Simulation summary

rhombohedral KNbO3 (space group R3m) / RS-DDH / median ħω of optical transitions: 8.696 eV
SiO2 (silicon(IV) oxide) (space group #182), -1.6% uniaxial strain along [11-20] / HSE06+BSE / median ħω of optical transitions: 11.32 eV
Ag3AlGa2S6 (space group #157), P31m order with 33% unlike pairs / r2SCAN / median ħω of optical transitions: 5.259 eV / energy relative to the P31m ordering with 67% unlike pairs: -0.385 meV per atom
Cs2Cu2SnTe4 (space group #21) / B1WC (remark: doubtful: the result may have an error that comes from the set-up or the analysis) / median ħω of optical transitions: 4.527 eV
InSnO3 (space group #162) / r2SCAN / median ħω of optical transitions: 6.623 eV
CsRbSn2O3 (space group R-3m) / HSE06+BSE / median ħω of optical transitions: 3.880 eV
Li3BiO4 (space group #69) / HLE16 / median ħω of optical transitions: 4.805 eV
InSiTe3 (space group #162) / r2SCAN / median ħω of optical transitions: 3.611 eV